Calculated properties

## Lu2Ti2O7(110) (Fd-3m)/HfO2(110) (Fm-3m) interface
r2SCAN+rVV10 with HSE06 band edges results
Ev(Lu2Ti2O7) - Ev(HfO2): -0.777 eV
Ec(Lu2Ti2O7) - Ec(HfO2): -1.94 eV

## NaScO2(0001) (R-3m)/MoSe2(0001) (P6_3/mmc) interface
r2SCAN+rVV10 with HSE06 band edges results
Ev(NaScO2) - Ev(MoSe2): 0.0751 eV
Ec(NaScO2) - Ec(MoSe2): 4.46 eV

## Pr2O2S(0001) (P-3m1)/GaAs(111)A (F-43m) interface, lattice match 2
r2SCAN+rVV10 with HSE06 band edges results
remark: 4f levels left out
Ev(Pr2O2S) - Ev(GaAs): -2.38 eV
Ec(Pr2O2S) - Ec(GaAs): 0.187 eV

## Sr2TiO4(001) (I4/mmm)/RuTe2(100) (Pa-3) interface
r2SCAN+rVV10 with HSE06 band edges results
Ev(Sr2TiO4) - Ev(RuTe2): -0.208 eV
Ec(Sr2TiO4) - Ec(RuTe2): 2.63 eV